Calculated properties

According to PET-OMAD-S (machine-learned potential), Mg5SSe4 [Immm] (P = 8 GPa) has a direction-averaged lattice contribution to the thermal conductivity at 300 K of 12.15 W/(m K) and a lattice thermal conductivity (κxx + κyy + κzz)/3 at 300 K with one isotope per element of 12.62 W/(m K).